Calculated properties

At the DFT-r2SCAN level, HfZrN2 in P4/mmm (wavelength: 633, thickness: 10) shows a lowest plasma energy E_p over electric-field directions of 9.07 eV, an E_p,mid/E_p,max of the three principal plasma energies of 1, a transparency bandwidth above the lowest plasmon energy of 0.21 eV, a reflectivity R(λ = 633 nm) of 96 %, a −ε′/ε″ (633 nm) of 10.78 and a L* of 97.